[r2SCAN meta-GGA] VZnC (P1): volume of the unit cell (Z = 24) = 827.3 Å³
[r2SCAN+U] Cs₃Fe₂F₉ (P6₃/mmc): volume of the unit cell (28 atoms) = 513.8 Å³, volume per atom = 18.35 Å³